Calculated properties

BaLaMnO4 in I4mm | HSE06 | volume of the conventional unit cell: 201.7 Å³ | number of atoms in the cell: 14
PtAl4Si in R-3m | r2SCAN | volume of the conventional unit cell (hexagonal axes): 314.4 Å³ | number of formula units Z: 3
rhombohedral Ga₂NP in R3m, #160 | PBE | volume of the conventional unit cell (hexagonal axes): 386.9 Å³ | number of atoms in the cell: 24
triclinic In₅Zn₃ in P1̄, #2 | r2SCAN | volume of the conventional unit cell (Z = 2): 364.6 Å³
orthorhombic SnHgK₂ in Cmcm, #63 | r2SCAN+rVV10 | volume of the conventional unit cell (Z = 4): 583.2 Å³ | volume per atom: 36.45 Å³
tetragonal Ba₂BrF₂ in P4mm, #99 | optB86b-vdW | volume of the conventional unit cell: 144.7 Å³ | number of atoms in the cell: 5
trigonal Al₃Cu₂ in P3̄m1, #164 | r2SCAN+D4 | volume of the conventional unit cell (Z = 1): 71.85 Å³
tetragonal Be₄CdTe₅ in I4̄, #82 | r2SCAN+rVV10 | volume of the conventional unit cell (Z = 2): 491.0 Å³
orthorhombic CuAsTe₃ in Cmc2₁, #36 | PBEsol | volume of the conventional unit cell: 545.9 Å³ | number of formula units Z: 4
kesterite SnZnAg₂Te₄ | B3LYP | volume of the conventional unit cell (Z = 2): 550.7 Å³
tetragonal Ba₃OTe₂ in P4/nmm, #129 | r2SCAN | volume of the conventional unit cell: 474.6 Å³ | number of formula units Z: 2 | volume per atom: 39.55 Å³
Ag2CdVTe4 in I-42m | SevenNet-0 (machine-learned potential) | volume of the conventional unit cell: 522.8 Å³ | number of atoms in the cell: 16 | volume per atom: 32.68 Å³
rhombohedral Sr₂BN₂Br in R3̄m, #166 | revPBE+D3(BJ) | volume of the conventional unit cell (hexagonal axes, Z = 3): 386.0 Å³
cubic Al₂NiW in Fm3̄m, #225 | MACE-MPA-0 (machine-learned potential) | volume of the conventional unit cell (16 atoms): 215.6 Å³ | volume per atom: 13.48 Å³
tetragonal ordered ZnSe₀.₅S₀.₂₅Te₀.₂₅ in I4̄2m, #121 | PBEsol | volume of the conventional unit cell: 363.5 Å³ | number of atoms in the cell: 16 | volume per atom: 22.72 Å³
Fe2LuSi2 in I4/mmm | PBE | volume of the conventional unit cell: 145.6 Å³ | number of formula units Z: 2 | volume per atom: 14.56 Å³